orthorhombic LaYAlSi [Amm2, #38] | r²SCAN | μ_0M_s 0.061 T | Fermi-level spin polarization 13 %
rhombohedral Li$_2$SiTeO$_6$ [R3, #146] | MS2 | V/N 9.9 Å³ per atom
tetragonal Ti$_2$Cr [I4/mmm, #139] | r²SCAN | 3d-projected electron count per Ti site in the occupied bands 2.9 | Ti 3d-band center vs. E$_F$ (occupied states) -1.35 eV | 3d-projected electron count per Cr site in the occupied bands 4.9 | Cr 3d-band center vs. E$_F$ (occupied states) -2.44 eV
orthorhombic Ti$_3$MoGa [Cmcm, #63] | r²SCAN | bulk resistivity times mean free path along the axis where the product is largest 23.8 ×10⁻¹⁶ Ω m²
tetragonal SrAuZnSn$_2$ [I-4m2, #119] | r²SCAN | mean ε2 over 800–2500 nm (interband only, no Drude term) 19
tetragonal MgBeSi$_2$As$_4$ [I-4, #82], temp. 300 K | r²SCAN | lattice thermal conductivity κ$_L$ 31 W m-1 K-1 | κ$_L$ (isotopically pure) 31 W m-1 K-1 | κ$_L$ at 100 nm grain size 12 W m-1 K-1 | lattice thermal diffusivity 18 mm²/s | volumetric heat capacity at constant volume 1.69 MJ/(m³ K) | heat-capacity-weighted anharmonic linewidth (% of frequency) 0.41
Y3Ag2Al7 [R-3m], dilute Sn solute | r²SCAN (remark: it replaces Al; with a chemical potential of -0.44 eV for the replaced atom) | impurity solution energy relative to its pure element -0.01 eV
monoclinic Cs$_2$ZrW$_3$O$_{12}$ [C2, #5] | r²SCAN | K/G 1.78 | longitudinal wave speed c$_L$ 5.05 km s⁻¹ | speed of sound (transverse waves) 2.86 km s⁻¹ | mean sound speed 3.19 km s⁻¹ | T$_D$ 376 K | lower limit of lattice thermal conductivity 0.94 W m-1 K-1
LuCm(PO4)2 [I-4m2] | r²SCAN | convex hull distance ΔE$_{hull}$ 24 meV atom⁻¹ | cohesive energy (E$_{coh}$) 6.32 eV atom⁻¹ | calculated density 6.93 g/cm^3 | M$_{tot}$ 7 μB per formula unit | SOC-corrected formation energy -3.176 eV atom⁻¹
cubic Sr$_4$Bi$_6$O$_{19}$ [I23, #197] | r²SCAN | ε$_s$ 14.0
trigonal SrMg$_2$Sb$_2$ [P-3m1, #164], strontium monovacancy, growth conditions most conducive to defect formation | r2SCAN+rVV10 with HSE06 band edges | energy of formation for net charge +2 with the electron chemical potential at the VBM 2.93 eV | energy of formation for net charge 0 with the electron chemical potential at the VBM 2.21 eV | energy of formation for net charge -1 with the electron chemical potential at the VBM 2.24 eV | energy of formation for net charge -2 with the electron chemical potential at the VBM 2.38 eV
orthorhombic CaYCuSeS2 [No. 63], electron carriers | HSE06 with spin–orbit coupling | highest power factor normalised by the relaxation time at room temperature 4.7 ×10¹⁰ W/(m K² s) | highest power factor normalised by the relaxation time at 600 K 13 ×10¹⁰ W/(m K² s) | highest power factor normalised by the relaxation time at 900 K 23 ×10¹⁰ W/(m K² s)
chalcopyrite silver gallium ditelluride, magnesium incorporated on the gallium sublattice | HSE06 | (0/−1) level relative to the valence band maximum 0.03 eV | (0/−1) level's depth below the conduction band minimum 1.24 eV
hexagonal WFeB$_4$ [P-6m2, #187] | r²SCAN | magnetic moment 0.00 μ_B/atom
rhombohedral MgGa$_{12}$Al$_6$ [R-3m, #166] | r²SCAN | EFG tensor eigenvalue V$_{zz}$ for Mg -2.37 ×10²¹ V/m² | η of the EFG at Mg 0.00 | size of the Mg NMR quadrupolar coupling C$_Q$ 11.4 MHz | highest-frequency Mg NQR line 3.42 MHz | EFG tensor eigenvalue V$_{zz}$ for Al 0.69 ×10²¹ V/m² | η of the EFG at Al 0.46
monoclinic In$_3$GaN$_4$ [Cm, #8], indium monovacancy, 2a site (0, 0, 0), in equilibrium with the host's decomposition products | r2SCAN with HSE06 band edges (remark: further charges may be stable) | energy of defect formation with the Fermi level at the gap centre 4.02 eV